Calculated properties

| crystal | symmetry | system | functional | remark | energy of formation [eV] |
|---|---|---|---|---|---|
| ZrCuSiAs | P4/nmm | neutral Cu on the Si site, pure-element reservoirs, 32-atom supercell | PET-OMat-S (machine-learned potential) | - | 1.1 |
| magnesium palladium oxide Mg₂Pd₃O₈ | P6₃mc | neutral missing Mg atom (6-fold site), pure-element reservoirs, 26-atom supercell | PBEsol | - | 7.5 |
| ZrTiSi4 | Amm2 | neutral Si vacancy (site 2 of 4), 30-atom cell, from the pure elements | PBEsol | - | 1.4 |
| niobium molybdenum nitride NbMoN₂ | Pmm2 | neutral N self-interstitial, pure-element reservoirs, 32-atom supercell | PW91 | doubtful: it includes the strain energy of another functional's geometry | 3.4 |
| In₆PAs₅ | P3m1 | neutral missing In atom (site 1 of 6), pure-element reservoirs, 36-atom supercell | PET-MAD-S 1.6 (machine-learned potential) | - | 4.0 |
| magnesium cadmium zinc oxide Mg₂CdZnO₄ | P3m1 | neutral Mg on the Cd site, pure-element reservoirs, 32-atom supercell | PW91 | doubtful: it includes the strain energy of another functional's geometry | -3.8 |